We ran r²SCAN+rVV10, from the optical spectrum on orthorhombic Cu2Ge3As2Te2 (Imm2, No. 44) and found that its plasma frequency of the Drude term is 1.53 eV.
When triclinic C17H16F2O2 (P-1, No. 2) is calculated with r²SCAN + spin-orbit coupling, the spin-splitting energy ΔE (VB) is 0.00 meV, the linear-in-k valence-band spin-splitting parameter is 0.00 eV Å, the spin-splitting energy ΔE (CB) is 0.00 meV and the spin-splitting coefficient α for conduction electrons is 0.00 eV Å.
We ran r²SCAN+rVV10 on the (10-1) surface plane of monoclinic MnCuTe4 (P2/m, No. 10) (outermost layer Te, subsurface Mn) and found that its vacuum work function is 5.4 eV.
We ran r²SCAN+D3(BJ) on monoclinic TlLiBr2Cl2 (Cm, No. 8) and found that its electron band mass is 0.42 m_e.